Simulation summary

With DFT (r2SCAN), we obtain for Ta2Nb4C3As3 (C2/c) an E_hull of 23 meV/atom, a crystal binding energy relative to isolated atoms of 6.82 eV atom⁻¹, an electronic density of states at the Fermi level N(EF) of 0.31 per eV per atom, a bare electronic specific heat coefficient γ of 8.9 mJ/(mol K²), a ρ of 9.61 g cm⁻³ and a ΔHf (incl. SOC) of -0.727 eV atom⁻¹.